Calculated properties

Task: estimate the r2SCAN+rVV10 shifted to the HSE06 gap result for Sr6Sn2NF in Fm-3m.
Answer: coefficient of direct absorption for 589 nm light 28 per μm and η$_{max}$ of an ideal 0.5 μm thick solar cell (direct transitions only) 5.9 %

Q: What does r2SCAN shifted to the HSE06 gap give for Ba$_{2}$CdIrO$_{6}$ in No. 225?
A: The coefficient of direct absorption for 589 nm light is 0.00 per μm and the η$_{max}$ of an ideal 0.5 μm thick solar cell (direct transitions only) is 15.4 %.